Computed values

SevenNet-l3i5 (machine-learned potential) predicts that GaAl2InP3Sb (space group P1, #1) has a cell volume of 390.1 Å³ and a number of formula units Z of 2.
PBEsol predicts that Mg2NBr (space group R-3m, #166) has a cell volume (hexagonal axes) of 181.1 Å³, a number of formula units Z of 3 and a volume per atom of 15.10 Å³.